Calculated properties

BGa3P4 (P-43m, No. 215); DFT-PBE; ΔEf -0.27 eV atom⁻¹
Lu(H2PO2)3 (R-3); DFT-r2SCAN; ΔEf -1.59 eV atom⁻¹
AsHgO4Zn (P-1, No. 2); DFT-r2SCAN; ΔEf -1.25 eV atom⁻¹
Ba2Fe2O5 (C2, No. 5); r2SCAN+rVV10; ΔEf -2.36 eV atom⁻¹